First-principles data

Calculations on Ir4CoSc5 (P4/mmm, tetragonal) with r²SCAN yield a total DOS at the Fermi energy calculated with SOC of 0.23 per eV per atom and an E_coh with spin-orbit coupling of 5.98 eV per atom.

With r²SCAN, we obtain for AuBa (Pnma, orthorhombic) a total DOS at the Fermi energy calculated with SOC of 0.59 per eV per atom.

With r²SCAN, we obtain for InPt6Ba2As (R-3m, rhombohedral) a total DOS at the Fermi energy calculated with SOC of 0.47 per eV per atom.

Calculations on FeMnSb6 (C2/m, monoclinic) with r²SCAN+rVV10 yield a total DOS at the Fermi energy calculated with SOC of 0.01 per eV per atom.

Calculations on Au2Ag3Y2 (Cmmm, orthorhombic) with r²SCAN yield a total DOS at the Fermi energy calculated with SOC of 0.39 per eV per atom.

Calculations on IrTaSi (Pnma, orthorhombic) with r²SCAN yield a total DOS at the Fermi energy calculated with SOC of 0.18 per eV per atom and an E_coh with spin-orbit coupling of 7.06 eV per atom.

With r²SCAN, we obtain for CaAu2In4 (Cmmm) a total DOS at the Fermi energy calculated with SOC of 0.29 per eV per atom.

Calculations on Ir2ZnGa (P4/mmm) with r²SCAN yield a total DOS at the Fermi energy calculated with SOC of 0.25 per eV per atom.

Calculations on Ti2Mn2CoIrGe2 (P-4m2) with r²SCAN yield a total DOS at the Fermi energy calculated with SOC of 0.02 per eV per atom.

Calculations on Zn4Pd2Hf3 (C2/m, monoclinic) with r²SCAN yield a total DOS at the Fermi energy calculated with SOC of 0.50 per eV per atom.

Calculations on ZnSrSb2 (Pnma, orthorhombic) with r²SCAN+rVV10 yield a total DOS at the Fermi energy calculated with SOC of 0.05 per eV per atom.

Calculations on Zr4IrPd (P4/mcc) with r²SCAN yield a total DOS at the Fermi energy calculated with SOC of 1.07 per eV per atom.

Calculations on AuV6Si (Pm-3, cubic) with r²SCAN yield a total DOS at the Fermi energy calculated with SOC of 0.86 per eV per atom.

Calculations on Au2AgCuPd4 (P4/mmm, tetragonal) with r²SCAN yield a total DOS at the Fermi energy calculated with SOC of 0.50 per eV per atom.

With r²SCAN+rVV10, we obtain for Ca2BiSb2 (P4/mbm) a total DOS at the Fermi energy calculated with SOC of 0.54 per eV per atom.

With r²SCAN+rVV10, we obtain for CuFr2O2 (I4/mmm, tetragonal) a total DOS at the Fermi energy calculated with SOC of 0.66 per eV per atom.

Calculations on SnScTe3 (P21/m, monoclinic) with r²SCAN+rVV10 yield a total DOS at the Fermi energy calculated with SOC of 0.61 per eV per atom.

Calculations on TaV2Mo6 (P-1) with r²SCAN yield a total DOS at the Fermi energy calculated with SOC of 0.53 per eV per atom.

With r²SCAN, we obtain for Ni6GeSb (Pmm2, orthorhombic) a total DOS at the Fermi energy calculated with SOC of 0.64 per eV per atom.

Calculations on Au5MgY4 (P4/mmm, tetragonal) with r²SCAN yield a total DOS at the Fermi energy calculated with SOC of 0.51 per eV per atom.

With r²SCAN, we obtain for AuPt3Ba6 (P21/m, monoclinic) a total DOS at the Fermi energy calculated with SOC of 0.63 per eV per atom.

With r²SCAN, we obtain for Pd3Pt3Al2 (Pmmm) a total DOS at the Fermi energy calculated with SOC of 0.74 per eV per atom.

With r²SCAN, we obtain for Pt2CoNb (P4/mmm, tetragonal) a total DOS at the Fermi energy calculated with SOC of 0.50 per eV per atom and an E_coh with spin-orbit coupling of 5.78 eV per atom.

Calculations on Pd2HfSc (Fm-3m, cubic) with r²SCAN yield a total DOS at the Fermi energy calculated with SOC of 0.83 per eV per atom.

With r²SCAN, we obtain for Sn7Ir3 (Im-3m, cubic) a total DOS at the Fermi energy calculated with SOC of 0.18 per eV per atom.

Calculations on Pt6Ca2Sb (C2/m, monoclinic) with r²SCAN yield a total DOS at the Fermi energy calculated with SOC of 0.54 per eV per atom.

Calculations on Zn2Pt9Ni (P4/mmm, tetragonal) with r²SCAN yield a total DOS at the Fermi energy calculated with SOC of 0.89 per eV per atom and an E_coh with spin-orbit coupling of 4.74 eV per atom.

Calculations on CuIr4La2P3 (P-4m2, tetragonal) with r²SCAN yield a total DOS at the Fermi energy calculated with SOC of 0.33 per eV per atom and an E_coh with spin-orbit coupling of 5.69 eV per atom.

Calculations on WCoP2 (P63/mmc) with r²SCAN yield a total DOS at the Fermi energy calculated with SOC of 0.47 per eV per atom and an E_coh with spin-orbit coupling of 5.23 eV per atom.

Calculations on GaIrNi2 (P4/mmm, tetragonal) with r²SCAN yield a total DOS at the Fermi energy calculated with SOC of 0.69 per eV per atom.

Calculations on Cu3Au3Al2 (Pmmm) with r²SCAN yield a total DOS at the Fermi energy calculated with SOC of 0.28 per eV per atom.

Calculations on SnAg2Pd6 (C2/m, monoclinic) with r²SCAN yield a total DOS at the Fermi energy calculated with SOC of 0.37 per eV per atom.